When TiCo₂NiO₆ (space group R3, rhombohedral) is calculated with PET-OMat-S (machine-learned potential), the GH is 90.89 GPa, the Young's modulus (Voigt–Reuss–Hill average) is 234.5 GPa, the elastic tensor component C11 is 313.6 GPa, the elastic tensor component C12 is 143.5 GPa, the elastic tensor component C13 is 126.2 GPa and the elastic tensor component C33 is 267.2 GPa. When vanadium at the strontium position in strontium tungstate (space group C2/c, monoclinic) (1 out of 4) is calculated with DFT-PBEsol (remark: doubtful: it relaxed to a cell whose proportions differ from the given one's by over 8%), the substitution energy is 5.41 eV. We ran DFT-HSE06 on K2NaUCl6 (space group P21/c) and found that its calculated Eg (direct) is 3.27 eV. We ran DFT-r2SCAN on Ga₄Zn₃Ca₂Ge (space group P4̄m2, tetragonal) and found that its CIELAB lightness L* is 81, its CIE 1976 a* coordinate is 2, its CIELAB b* (+ yellow, − blue) is -1 and its metric chroma C*ab is 2. When Y3InAlN5 (space group R3m) is calculated with DFT (LDA), the volume per atom is 12.5 Å³ per atom. When CuC₂NH₂Br (space group P1̄, triclinic) (under biaxial strain of -2.4% in the (010) plane) is calculated with rVV10 (remark: without LO-TO splitting), the highest optical phonon frequency at Γ is 3112 cm-1. When the (100) surface of CsCa3Ir (space group P21/c) is calculated with DFT-r2SCAN, the surface energy is 0.09 J/m2. We ran r2SCAN+rVV10 with HSE06 band edges on hexagonal Ba₄Ta₂O₉(101̄0) on top of zircon-type tantalum borate (100), fit 2 and found that its valence-band offset (Ba₄Ta₂O₉ minus TaBO₄) is 0.968 eV and its conduction-band offset (Ba₄Ta₂O₉ minus TaBO₄) is 1.27 eV.